Calculations on tetragonal SrCaRu$_2$O$_6$ [I$\bar{4}$2m, no. 121] with DFT-PBEsol (remark: another spin order may be lower) yield a magnetic moment per formula unit of 3.30 μB.
With DFT (r2SCAN), we obtain for tetragonal Ba$_2$CdSi$_2$O$_7$ [P$\bar{4}$2$_1$m, no. 113] a magnetic moment per formula unit of 0.00 μB.